First-principles data

We ran r2SCAN with HSE06 band edges on antisite neodymium on the rubidium sublattice (Nd_Rb) in β-RbNdMo2O8 and found that its FWHM at 300 K of the luminescence from hole capture by a centre of charge +1 is 0.52 eV.